At the SevenNet-0 (machine-learned potential) level, CaBe2Ge2 [P4/nmm] shows a cell volume (Z = 2) of 161.3 Å³.
According to r²SCAN, thenardite-type cadmium orthosilicate has a volume of the conventional unit cell (56 atoms) of 700.6 Å³.
At the r²SCAN level, bilayer strontium ruthenate (Sr3Ru2O7) [I4/mmm] shows a unit cell volume of 316.5 Å³ and a number of atoms in the cell of 24.
At the r²SCAN level, Nb5Ge3B [I4/mcm] shows a conventional cell volume of 576.7 Å³ and a number of formula units Z of 4.
At the r²SCAN level, Zr3C2 [C2/m] shows a unit cell volume of 315.0 Å³, a number of formula units Z of 4 and a volume per atom of 15.75 Å³.
According to LDA, Fe2RhPd3Ni2 [Pmmm] has a unit cell volume (8 atoms) of 99.50 Å³.
At the optB88-vdW level, costibite (cobalt antimony sulfide) shows a cell volume (Z = 2) of 104.3 Å³.
At the r²SCAN level, ordered Hg0.5Zn0.5Se [P3m1] shows a unit cell volume (20 atoms) of 521.4 Å³.
At the HSE06 level, orthorhombic chrome carbide shows a unit cell volume of 168.0 Å³ and a number of atoms in the cell of 20.
At the r²SCAN level, ZnF2 [Pnma] shows a volume of the conventional unit cell of 145.0 Å³ and a number of atoms in the cell of 12.
According to PBEsol, IrCu11 [C2/m] has a volume of the conventional unit cell of 278.5 Å³, a number of atoms in the cell of 24 and a volume per atom of 11.61 Å³.
At the r²SCAN level, NbMo5W3 [Imm2] shows a unit-cell volume of 288.0 Å³ and a number of formula units Z of 2.
At the bond-order (force field) level, ordered Cd0.5Zn0.5Te [R3m] shows a volume of the conventional unit cell (hexagonal axes, 12 atoms) of 368.1 Å³.
At the r2SCAN+D3(BJ) level, beta-V2O5 [P21/m] shows a conventional cell volume (Z = 2) of 157.0 Å³.
According to r²SCAN, Ti5NiN [C2/m] has a unit-cell volume of 396.8 Å³ and a number of atoms in the cell of 28.
At the PBEsol level, B2 AuCd [Pm-3m] shows a cell volume of 36.54 Å³ and a number of formula units Z of 1.
According to r²SCAN, TaGeSi [C2/c] has a unit-cell volume (Z = 4) of 184.9 Å³.
According to PBEsol, BaZnCl4 [Pbcn] has a cell volume (Z = 4) of 663.7 Å³.
According to r2SCAN+rVV10, BaSrHf2O6 [P4/mmm] has a cell volume of 140.4 Å³, a number of formula units Z of 1 and a volume per atom of 14.04 Å³.
According to PBEsol, CsRbAgInI6 [F-43m] has a unit cell volume (Z = 4) of 1598 Å³.
At the Stillinger-Weber (force field) level, ordered Zn0.25Hg0.75Se [I-42m] shows a conventional cell volume of 427.5 Å³ and a number of atoms in the cell of 16.
At the PBE level, PdNiGe [P4/nmm] shows a conventional cell volume of 83.60 Å³, a number of formula units Z of 2 and a volume per atom of 13.93 Å³.
According to r²SCAN, KNbO3 [P4mm] has a unit-cell volume (Z = 1) of 64.90 Å³.
At the r²SCAN level, Ba3La6CoNi2 [P-31m] shows a volume of the conventional unit cell (Z = 1) of 454.2 Å³.
According to PBE, Hf2MnCo3 [R-3m] has a conventional cell volume (hexagonal axes, Z = 3) of 249.8 Å³.
At the r²SCAN level, KHf6N8 [P2/m] shows a volume of the unit cell (15 atoms) of 216.3 Å³ and a volume per atom of 14.42 Å³.
At the r²SCAN level, Zn2TiGeN4 [Pc] shows a unit cell volume of 187.0 Å³ and a number of formula units Z of 2.
According to r²SCAN, Ag2AlO(BO3) [P21/c] has a cell volume V (32 atoms) of 417.9 Å³.
At the PBEsol level, rocksalt cesium iodide shows a unit cell volume of 447.0 Å³ and a number of atoms in the cell of 8.
According to rVV10, Pt [Fm-3m] has a unit-cell volume (4 atoms) of 65.11 Å³.
According to r2SCAN+rVV10, SiTe2 [Ibam] has a cell volume V (12 atoms) of 414.7 Å³.
At the r²SCAN level, Ba3RuO7 [P4/mbm] shows a conventional cell volume of 343.6 Å³, a number of formula units Z of 2 and a volume per atom of 15.62 Å³.